Q: What does r²SCAN give for spinel MgV2O4 (Fd-3m) (remark: not the ground state)?
A: The total spin moment is 4.00 μB per formula unit.

Task: estimate the r²SCAN result for ScZr4NbAl2 (I4/mmm).
Answer: total spin moment 0.00 μB per formula unit

Q: What does r2SCAN+rVV10 give for O2H4SeBr2 (P1)?
A: The total spin moment is 0.00 μB per formula unit.

Task: estimate the TM result for FeCo2Al8 (Immm) (remark: not the ground state).
Answer: total spin moment 1.03 μB per formula unit

Task: estimate the r2SCAN+U result for YbCrTeO6 (P-31c).
Answer: total spin moment 0.00 μB per formula unit

Task: estimate the r²SCAN result for BaCu (P63/mmc).
Answer: total spin moment 0.00 μB per formula unit

Q: What does r²SCAN give for CsRb3CaP (P4/nmm) (remark: the magnetic order is undecided)?
A: The total spin moment is 0.29 μB per formula unit.

Q: What does r2SCAN+U give for Tl2CaNiF6 (Fm-3m)?
A: The total spin moment is 0.00 μB per formula unit.